{"compound": "stannite Cu2CdSiTe4", "method": "r²SCAN+D3(BJ)-ATM", "cell volume [Å³]": 441.6, "number of formula units Z": 2}
{"compound": "InGe", "space_group": "P-1", "method": "DFT (r2SCAN)", "cell volume (48 atoms) [Å³]": 1220}
{"compound": "trigonal GeAl2ZrO6", "space_group": "P-3m1", "method": "DFT (r2SCAN)", "cell volume [Å³]": 113.3, "number of formula units Z": 1}
{"compound": "tetragonal FeAu3", "space_group": "I4/mmm", "method": "DFT-PBEsol", "cell volume (Z = 2) [Å³]": 127.0, "volume per atom [Å³]": 15.88}